Computed values

At the EAM (force field) level, tetragonal Co3Fe4Pt in P4/mmm (remark: doubtful: it relaxed to a cell whose proportions differ from the given one's by over 8%) shows a unit-cell volume of 92.07 Å³, a number of atoms in the cell of 8 and a volume per atom of 11.51 Å³.
At the GGA-PBE level, rhombohedral ordered AlP0.5Sb0.5 in R3m shows a conventional cell volume (hexagonal axes, 12 atoms) of 303.2 Å³.
According to r²SCAN, monoclinic Al2O7SiSr2 in P21 has a volume of the conventional unit cell (Z = 2) of 323.8 Å³.
At the r²SCAN+rVV10 level, rhombohedral Hf4KN5 in R-3m shows a unit cell volume (hexagonal axes, 30 atoms) of 384.3 Å³.
According to optB88-vdW, Cs2HfCl4Br2 in I4/mmm has a cell volume of 583.5 Å³, a number of atoms in the cell of 18 and a volume per atom of 32.42 Å³.
At the BEEF-vdW level, Ni4Au in C2/m shows a cell volume (Z = 2) of 128.8 Å³.
According to SevenNet-0 (machine-learned potential), tetragonal K2NbO6Ta in P4/mmm has a cell volume V (10 atoms) of 132.3 Å³.
According to revTPSS, orthorhombic B2FeNi in Pmc21 has a cell volume of 61.36 Å³, a number of formula units Z of 2 and a volume per atom of 7.670 Å³.
At the r²SCAN level, hexagonal Cl4CsLiMg in P63 shows a cell volume (Z = 6) of 1366 Å³ and a volume per atom of 32.52 Å³.
According to rev-vdW-DF2, Ge2BiGaSe5 in P3m1 has a volume of the conventional unit cell of 219.5 Å³ and a number of formula units Z of 1.
According to r²SCAN+rVV10, tetragonal Pd5SnY in P4/mmm has a unit cell volume of 124.1 Å³ and a number of atoms in the cell of 7.
According to PET-OMat-S (machine-learned potential), La2Fe2CSi2 in C2/m has a unit cell volume (Z = 2) of 248.5 Å³.